| Compound | Symmetry | Functional | Bulk modulus [GPa] |
|---|---|---|---|
| lanthanum aluminum sulfide (La₂Al₂S) | R-3m, #166 | HSE06 | 69 |